formula; symmetry; system; functional; remark; result
MgCoP; P4/nmm, #129; -; DFT (r2SCAN); -; net magnetization 0.00 μB per atom
Pb4O2SCl2; C2/m, #12; -; hybrid DFT (HSE06); -; theoretical band gap Eg 2.33 eV
Cs2CdPdF6; I4/mmm; -; DFT (r2SCAN); -; ΔHf -2.39 eV atom⁻¹
PbMn3Br8; R-3m, #166; -; r2SCAN+U+rVV10; -; "convex hull distance ΔE_hull 38 meV atom⁻¹; theoretical density 4.79 g/cm^3; formation energy per atom including spin-orbit coupling -1.144 eV atom⁻¹"
LaIrCuGe2; I-4m2, #119; -; DFT (r2SCAN); -; density of electronic states at εF 0.61 per eV per atom
L12 VPt3; -; -; DFT (PBEsol); -; "Drude plasma energy ħω_p in the majority-spin channel 4.0 eV; Fermi-level DOS of majority-spin electrons 1.02 per eV per atom; λep for majority-spin carriers 0.58; transport e-ph coupling strength of majority-spin electrons 0.68; Drude plasma energy ħω_p in the minority-spin channel 2.2 eV; density of states at the Fermi energy in the minority spin channel 0.15 per eV per atom"
K3CoO3; P6_3/m, #176; -; r2SCAN+U; -; "valence band effective density of states Nv at 300 K 2e+21 per cm³; E(VB) − E(VB−1) in the spin channel of the valence-band maximum 0.00 eV; ΔE to VB top of opposite spin 0.61 eV"
Al3Ga2N4As; R3m, #160; -; DFT (r2SCAN); -; ΔHf -0.92 eV atom⁻¹
amorphous Ge43Si24Se33; -; -; r2SCAN+rVV10; "a learned potential made the glass; this method failed its lab check; its conductivities tend to be low"; "Allen-Feldman thermal conductivity at 100 K 0.214 W m-1 K-1; Allen-Feldman thermal conductivity at 150 K 0.235 W m-1 K-1; Allen-Feldman thermal conductivity at 200 K 0.244 W m-1 K-1; Allen-Feldman thermal conductivity at 250 K 0.249 W m-1 K-1; Allen-Feldman thermal conductivity at 400 K 0.255 W m-1 K-1; Allen-Feldman thermal conductivity at 500 K 0.256 W m-1 K-1"
La2CuGaSe5; Cmc2_1, #36; La(Ga) center, at the chemical potential limit most favorable to the defect; r2SCAN+rVV10 with HSE06 band edges; -; energy of defect formation with the Fermi level at the gap centre 1.21 eV
VCoB; Pnma, #62; -; DFT (PBEsol); -; average volume per atom 9.2 Å3/atom
Ca2MgFeO6; C2/m, #12; -; r2SCAN+U; "has imaginary modes; may be too low, without LO-TO splitting"; highest phonon frequency ω_max 734 1/cm